Formula & Symmetry & Theory & Result \\
\hline
BaCuTeF & P4/nmm & r2SCAN+D3(BJ) & unit cell volume 180.3 Å³; number of atoms in the cell 8; volume per atom 22.54 Å³ \\
hexagonal close-packed ruthenium metal & - & PET-MAD-S 1.6 (machine-learned potential) & unit cell volume (2 atoms) 27.03 Å³ \\